Calculated properties

Ca$_{2}$Pd$_{2}$Zn in C2/m / optPBE-vdW / unit cell volume 218.2 Å³ / number of atoms in the cell 10
Y$_{2}$ZnGa in Fm$\bar{3}$m / r2SCAN / unit cell volume 361.6 Å³ / number of atoms in the cell 16
Sc$_{2}$B in R$\bar{3}$m / r2SCAN / unit cell volume (hexagonal axes, 9 atoms) 182.2 Å³ / volume per atom 20.25 Å³
Pt$_{8}$Zr$_{33}$N$_{30}$ in P$\bar{1}$ / r2SCAN / unit cell volume 915.2 Å³ / number of formula units Z 1
Re$_{6}$SnGeC$_{2}$ in P4/mmm / PBE / unit cell volume 139.4 Å³ / number of atoms in the cell 10
ZnY$_{2}$ScN in P4/mmm / optB86b-vdW / unit cell volume (Z = 1) 98.89 Å³
A15 Ti$_{3}$Hg in Pm$\bar{3}$n / r2SCAN / unit cell volume 138.8 Å³ / number of atoms in the cell 8
AgSbTe in C2/m / PBEsol / unit cell volume (Z = 4) 320.4 Å³ / volume per atom 26.70 Å³
Si2S in P63/mmc / r2SCAN+D4 / unit cell volume 130.9 Å³ / number of atoms in the cell 6 / volume per atom 21.82 Å³
NbW$_{14}$Mo in Cmmm / r2SCAN / unit cell volume 511.7 Å³ / number of formula units Z 2
scandium antimonide in P6$_{3}$/mmc / r2SCAN / unit cell volume 206.5 Å³ / number of atoms in the cell 8
Y$_{2}$Rh$_{3}$AuHg$_{2}$ in Cmmm / r2SCAN+rVV10 / unit cell volume 289.1 Å³ / number of formula units Z 2 / volume per atom 18.07 Å³
Bi$_{2}$SSe$_{2}$ in R$\bar{3}$m / LDA / unit cell volume (hexagonal axes) 399.2 Å³ / number of atoms in the cell 15 / volume per atom 26.61 Å³
Ba$_{2}$ZrHfO$_{6}$ in P4/mmm / LDA / unit cell volume 141.3 Å³ / number of formula units Z 1 / volume per atom 14.13 Å³
CoPt2Al4 in R-3m / LDA / unit cell volume (hexagonal axes) 299.4 Å³ / number of atoms in the cell 21
KBa5SiAsO2 in Pmn21 / r2SCAN+rVV10 / unit cell volume 592.8 Å³ / number of atoms in the cell 20